CsRh2As2 (space group #139) was studied in GGA-PBE, where its total spin moment equals 0.00 μB per formula unit.

Within r²SCAN+U, K2Ca2NpO6 (space group #12) is found to have a total spin moment of 1.00 μB per formula unit.

Li3SbNi2O6 (space group #12) was studied in HSE (remark: other calculations of this phase find no net moment), where its total spin moment per formula unit equals 4.00 μB.

Within revTPSS, Y3Ni19B10 (space group #12) is found to have a net moment per formula unit of 0.00 μB.

Within r²SCAN, LaCrSe3 (space group #63) is found to have a net magnetisation per formula unit of 3.0 μB.

PtRhNi (space group #156) was studied in N12 (remark: another spin order may be lower), where its net magnetic moment equals 1.51 μB per formula unit.

Sc3Pt2In3 (space group P-62m) was studied in r²SCAN, where its net magnetisation equals 0.00 μB per formula unit.

Fe5Pd (space group #164) was studied in r²SCAN, where its net moment per formula unit equals 14.63 μB.

YLuFe2In4 (space group #38) was studied in GGA-PBEsol (remark: another spin order may be lower), where its net magnetic moment equals 3.61 μB per formula unit.

Ta2Mo2O11 (space group #166) was studied in r²SCAN+rVV10, where its magnetic moment equals 0.00 μB per formula unit.

Bi2BrCl5 (space group #8) was studied in GGA-PBE, where its magnetic moment per formula unit equals 0.00 μB.

Li3Cr2US6 (space group #12) was studied in r²SCAN, where its net magnetic moment equals 9.0 μB per formula unit.

ThMn12-type TiBe12 was studied in BLYP, where its magnetic moment equals 0.00 μB/formula unit.

Within PBEsol+SOC, CoPtAl2 (space group P21) (remark: another spin order may be lower) is found to have a total magnetic moment per formula unit of 0.65 μB.

Within rMS-RPBEl, Ca2HfFeO6 (space group Fm-3m) (remark: another spin order may be lower) is found to have a net moment per formula unit of 2.0 μB.

Within r²SCAN, MnSiAsSe (space group #87) is found to have a net magnetisation of 0.00 μB per formula unit.